First-principles data

According to r²SCAN with HSE06 band edges, Ni replacing Cd (NiCd) in Cd$_3$BeS$_4$ (P$\bar{4}$3m, #215) has a zero-phonon line for electron capture in charge state +1 of 2.28 eV, an E$_{rel}$ (e⁻ capture at q = +1) of 0.49 eV, a mean phonon energy E$_{ph}$ for capture of an electron by the +1 charge state of 22 meV, a Huang–Rhys factor S (lower bound, electron capture, q = +1) of 21.9, a classical electron capture barrier for charge state +1 of 1.61 eV and an emission maximum assuming radiative electron capture by a center of charge +1 of 1.79 eV.